We ran r²SCAN on RbNaZnO2 (I4mm) and found that its conventional cell volume is 197.4 Å³ and its number of formula units Z is 2.

We ran r2SCAN+rVV10 on CaBiMn2GaO8 (P21/m) and found that its conventional cell volume is 310.2 Å³ and its number of formula units Z is 2.

When orthorhombic AuPo2Te3 (Cmcm, orthorhombic) is calculated with LDA, the conventional cell volume is 706.3 Å³, the number of atoms in the cell is 24 and the volume per atom is 29.43 Å³.

We ran r²SCAN on rhombohedral TiW4C5 (R3m, rhombohedral) and found that its conventional cell volume (hexagonal axes) is 310.8 Å³, its number of atoms in the cell is 30 and its volume per atom is 10.36 Å³.

We ran TPSS on tetragonal WMoO6 (P4/n, tetragonal) and found that its conventional cell volume is 225.9 Å³, its number of formula units Z is 2 and its volume per atom is 14.12 Å³.

When cubic BeS2 (Pa-3, cubic) is calculated with r²SCAN, the conventional cell volume is 170.5 Å³, the number of formula units Z is 4 and the volume per atom is 14.21 Å³.

We ran r²SCAN on tetragonal KNbO3 (P4mm, tetragonal) and found that its conventional cell volume is 64.89 Å³ and its number of atoms in the cell is 5.

We ran r²SCAN on SrMgGa2 (R3m) and found that its conventional cell volume (hexagonal axes) is 313.3 Å³, its number of atoms in the cell is 12 and its volume per atom is 26.11 Å³.

We ran LDA on monoclinic KSeBiS (Cm, monoclinic) and found that its conventional cell volume is 233.2 Å³, its number of formula units Z is 2 and its volume per atom is 29.15 Å³.

We ran PET-OMat-S (machine-learned potential) on HfZrO4 (I4_1/a, tetragonal) and found that its conventional cell volume is 273.6 Å³ and its number of atoms in the cell is 24.

We ran PBE+D3 on monoclinic CaCuP2O7 (P2_1/c, monoclinic) and found that its conventional cell volume (44 atoms) is 520.5 Å³ and its volume per atom is 11.83 Å³.

We ran r²SCAN on tetragonal ZrTiAl2 (P4/mmm, tetragonal) and found that its conventional cell volume is 71.12 Å³ and its number of formula units Z is 1.

We ran Stillinger-Weber (force field) on rhombohedral Cd2Zn3SeTe4 (R3m, rhombohedral) and found that its conventional cell volume (hexagonal axes) is 878.8 Å³ and its number of formula units Z is 3.

We ran r²SCAN on hexagonal Li5Pt (P-62m, hexagonal) and found that its conventional cell volume is 91.40 Å³ and its number of formula units Z is 1.

We ran LDA on orthorhombic CaMgS2 (Pmmn, orthorhombic) and found that its conventional cell volume is 163.6 Å³, its number of formula units Z is 2 and its volume per atom is 20.45 Å³.

When monoclinic MgZnSe2 (Cm, monoclinic) is calculated with WC, the conventional cell volume is 399.2 Å³ and the number of formula units Z is 4.

When tetragonal PdNiSi (P4/nmm, tetragonal) is calculated with MACE-MPA-0 (machine-learned potential), the conventional cell volume (Z = 2) is 77.01 Å³.

We ran MS-PBEl on CaF2 (Pnnm) and found that its conventional cell volume (6 atoms) is 100.9 Å³.

We ran PET-OMat-S (machine-learned potential) on orthorhombic NbMo4Si (Amm2, orthorhombic) and found that its conventional cell volume (Z = 2) is 187.4 Å³.

We ran r²SCAN on monoclinic Cs2SrZn2Se4 (C2/m, monoclinic) and found that its conventional cell volume is 566.6 Å³ and its number of atoms in the cell is 18.

When rhombohedral ZrTaC (R3m, rhombohedral) is calculated with GGA-PBEsol, the conventional cell volume (hexagonal axes, Z = 3) is 135.5 Å³.

We ran PET-OMAD-S (machine-learned potential) on orthorhombic Ba2Mn2FeCoP4 (C222, orthorhombic) and found that its conventional cell volume is 350.0 Å³, its number of formula units Z is 2 and its volume per atom is 17.50 Å³.

We ran revPBE+D3 on spinel HgCr2S4 (remark: D3 may have made this false) and found that its conventional cell volume is 1059 Å³ and its number of formula units Z is 8.

We ran r2SCAN+U on tetragonal BiCoIrO6 (P4_2nm, tetragonal) and found that its conventional cell volume (18 atoms) is 211.9 Å³ and its volume per atom is 11.77 Å³.